CdZn4Se5 (I-4m2) by DFT (PBE) -> volume of the unit cell 493.3 Å³, number of atoms in the cell 20
Ti$_{2}$AgAu$_{3}$Ga$_{2}$ (#99) by DFT (PBEsol) -> volume of the unit cell 131.9 Å³, number of formula units Z 1
Zr$_{8}$C$_{3}$N$_{2}$ (#12) by r2SCAN meta-GGA -> volume of the unit cell (26 atoms) 407.2 Å³, volume per atom 15.66 Å³
LaSn$_{5}$ (#51) by r²SCAN+rVV10 -> volume of the unit cell 683.0 Å³, number of atoms in the cell 24
AgTaSb2S6 (P21/c) by r²SCAN+rVV10 -> volume of the unit cell 934.8 Å³, number of atoms in the cell 40
CuWF$_{8}$ (#2) by r²SCAN+rVV10 -> volume of the unit cell (Z = 2) 279.6 Å³
HfNbTe4 (P-3m1) by optB86b-vdW -> volume of the unit cell 167.0 Å³, number of formula units Z 1, volume per atom 27.84 Å³
Co3Al2 (I4/mmm) by r²SCAN+rVV10 -> volume of the unit cell (Z = 2) 113.8 Å³